DFT results

GaGe3Pt4Sr2 (#115); DFT (r2SCAN); electronic density of states N(EF) with SO coupling 0.52 per eV per atom
NiPt2Ti (#139); DFT-PBEsol; ρλ figure of merit for basal-plane transport 15.28 10⁻¹⁶ Ω m²; (ρλ)_c 10.24 10⁻¹⁶ Ω m²
AsSb3Sc6Se2 (#12); DFT (r2SCAN); Im ε_inter at ħω = 0.5 eV 2.4; Im ε_inter at ħω = 0.75 eV 5.1; Im ε_inter at ħω = 1 eV 7.5; Im ε_inter at ħω = 1.25 eV 8.8; Im ε_inter at ħω = 1.5 eV 10; Im ε_inter at ħω = 2 eV 9.6
Rb2HfCl2Br4 (C2/m); DFT (r2SCAN); average volume per atom 33.0 Å³ per atom
OSc2Sn (#62); hybrid DFT (HSE06); calculated bandgap 0.00 eV
Co2Nb (#194), -1% uniaxial strain along [0001]; DFT-PBEsol; unit-cell edge length a 4.726 Å; lattice constant c 7.574 Å; density ρ 9.556 g/cm^3; average nearest-neighbor distance 2.470 Å; shortest Co–neighbor distance in the first coordination shell 2.334 Å; largest Co–ligand distance in the first coordination shell 2.392 Å
NiRhY2 (#38); DFT (r2SCAN); shear modulus 30.6 GPa; E 82.5 GPa; Poisson's ratio (μ) 0.35; density ρ 6.82 g/cm^3; bulk modulus (K) 90.6 GPa; AU 0.73
Co3ZnGa2 (P4/mmm); DFT (r2SCAN); average volume per atom 11.7 Å³ per atom
Ag2GaLaSn (#129); DFT (r2SCAN); elastic stiffness constant C11 123 GPa; elastic stiffness constant C12 45.8 GPa; elastic stiffness constant C13 65.2 GPa; elastic stiffness constant C33 107 GPa; elastic stiffness constant C44 30.5 GPa; elastic stiffness constant C66 27.5 GPa
AgCoTe2 (#166); r2SCAN+rVV10; silver electric field gradient (Vzz) -17.3 ×10²¹ V/m²; silver electric field gradient (EFG) asymmetry parameter 0.00; cobalt electric field gradient (Vzz) 4.51 ×10²¹ V/m²; cobalt electric field gradient (EFG) asymmetry parameter 0.00; abs(CQ) for Co 45.8 MHz; maximum cobalt nuclear quadrupole resonance (NQR) frequency 9.82 MHz
PtSe4Sn (#12); r2SCAN+rVV10; √⟨u_a²⟩ of Se at 298 K 0.096 Å; root-mean-square displacement of selenium atoms along b at 298 K 0.086 Å; rms displacement of Se along c at 298 K 0.087 Å
C13H13BrCuN2O2 (#2); r2SCAN+rVV10 shifted to the HSE06 gap; refractive index extrapolated to infinite wavelength 1.96; electronic part of the relative permittivity (εel) 3.83; n(589 nm) 2.14; Δn(λ → ∞) 0.624; Δn(589 nm) 0.928; direct absorption onset at α = 1 μm⁻¹ 2.60 eV
EuGdLiS3 (#12); DFT (r2SCAN); largest local spin moment inside an integration sphere 6.97 μB
Np3O10U2 (#2); r2SCAN+U; U spin moment magnitude (with SOC) 1.57 μB; Np spin moment magnitude (with SOC) 2.56 μB; net μ_spin (SOC) 12.42 μB per formula unit
CdI4Nb (#12); DFT (LDA) (remark: without LO-TO splitting); maximum zone-center phonon frequency (no LO-TO splitting) 222 cm-1
S4V5 (#87), -0.5% uniaxial strain along [001]; MS-B86bl; mean density of states in a window of roughly ±0.2 eV centred on EF 0.591 states/eV per atom